{"formula": "AcLaLi2Si2", "sg": "P-3m1, trigonal", "xc": "DFT (r2SCAN)", "calculated band gap [eV]": 0.0}